Simulation summary

Within r²SCAN, amorphous Fe69Cr21Nb10 (remark: a learned potential made the glass; some cells are partly ordered) is found to have a mass per unit volume of 7.58 g cm⁻³.

Within r²SCAN, Y3TaO7 (Cmcm) (-3% biaxial strain in the (010) plane) is found to have an a-axis lattice constant of 7.187 Å, a lattice parameter b of 10.72 Å, a unit cell dimension c of 7.247 Å, a theoretical density of 6.657 g cm⁻³, an average distance from each atom to its closest neighbor of 2.074 Å and a minimum distance from Ta to its nearest neighbors of 1.964 Å.

Within Meep, on r2SCAN with the gap of HSE06, Sr3Ba2Ge2N6 (C2/c) is found to have an ER of the wire-grid polarizer (WGP) at 193 nm of 49.2 dB and a wire-grid transmission for the passed polarisation at 193 nm of 27 %.

Within HSE, F on O's site next to Na on Zn's site in wurtzite ZnO (P63mc) (remark: shallow levels aren't counted) is found to have a lowest-energy charge state throughout the bandgap of 0 e.

SnSr4S5 (I4) was studied in r2SCAN and r2SCAN+rVV10 (remark: signs depend on the cell's orientation), where its electro-optical coefficient r33 equals -11.1 pm/V, its electro-optical coefficient r51 equals -2.18 pm/V, its electro-optical coefficient r13 equals -0.98 pm/V and its electro-optical coefficient r41 equals 0.43 pm/V.

Ir3FeY2P4 (P-4m2) was studied in r²SCAN, where its absolute value of the spin moment μS at the Fe site (SOC included) equals 2.37 μB.

Cd2PdCa (Pnma) was studied in r²SCAN, where its interband imaginary permittivity ε″ at 3 eV equals 7.9 and its interband imaginary permittivity ε″ at 5 eV equals 3.8.

sodium bismuth disulfide (R-3m) (started as P-3m1) was studied in PET-OMAD-S (machine-learned potential), where its volume equals 23.5 Å³/atom.